r²SCAN+rVV10 gives Ba2P2Sn (P21/c) a formation energy of -1.03 eV per atom. r²SCAN gives LiScPd2 (P4/mmm) a formation energy of -0.74 eV per atom. GGA-PBEsol gives BaCuFSe (P4/nmm) a lowest optical phonon at the zone centre (negative if imaginary) of 23.84 cm⁻¹, a mean electronic relative permittivity of 6.349 and a long-wavelength refractive index (mean over directions) of 2.520. r²SCAN gives MnW (Pm-3m) a volume of 13.9 Å³ per atom. r²SCAN gives Hf2CrIn (P4/mmm) a formation energy of -0.06 eV per atom. Measurements on MnO3Sr (cubic, Pm-3m) find an ordered moment of 2.6 μB (for Mn, 77 K). r²SCAN+U predicts that 6H-MnO3Sr has a largest atomic moment of 2.51 μB, a magnetisation of 0.00 T and a lead of parallel spins over the best other order of -66 meV per magnetic atom. r²SCAN predicts that Cu3La2Zn6 (P-62m) has a formation energy of -0.22 eV per atom. r²SCAN gives La2AuZn4Si3 (P-4m2) an electrons per atom (filled shells, Zn 3d) of 9.9, a band centre from the Fermi level (filled shells, Zn 3d) of -7.95 eV, an electrons per atom (filled shells, Si 3p) of 3.5 and a band centre from the Fermi level (filled shells, Si 3p) of -3.25 eV. r²SCAN+rVV10 gives Bi2MoO6(110) covered by CoSn(10-10) (remark: this method failed a lab check: work of separation) a work of separation of 1.13 J/m². r²SCAN with HSE06 band edges predicts that TiAl on GaP(001) (remark: this method failed a lab check: a barrier's change between two contacts on one III–V crystal; this method failed a lab check: a barrier's change between two nitrides or other such compounds on Si or Ge) has an electron barrier of 0.981 eV and a hole barrier of 1.25 eV. r²SCAN gives EuTl2 (P63/mmc) a states at the Fermi level per eV per atom of its element (Eu 5d) of 0.19, a states at the Fermi level per eV per atom of its element (Eu 4f) of 0.11, a states at the Fermi level per eV per atom of its element (Tl 6s) of 0.029 and a states at the Fermi level per eV per atom of its element (Tl 6p) of 0.10. Measurements on LuSF (hexagonal β, P63/mmc) find a density of 6.73 g/cm³ (X-ray density). r²SCAN gives LuSF (R-3m) an energy above hull of 22 meV/atom, a cohesive energy of 5.95 eV/atom and a density of 6.84 g/cm³. r²SCAN predicts that As3Ca2Ni4Pd (P-4m2) has a resistivity times mean free path along worst axis of 21.6 ×10⁻¹⁶ Ω m². r²SCAN+rVV10 gives AlAu3 (Immm) a theoretical band gap of 0.00 eV. r²SCAN predicts that Al3Cu6Sr2 (R-3c) has an absorption of a small sphere in water (400 to 700 nm) of 22 μm²/μm³ and an absorption of a small sphere in water (700 to 1350 nm) of 4.1 μm²/μm³. r²SCAN with HSE06 band edges predicts that a native O interstitial in CeO4Si (I41/amd) (growth conditions most conducive to defect formation) has a formation energy with Fermi level in mid gap of 2.81 eV.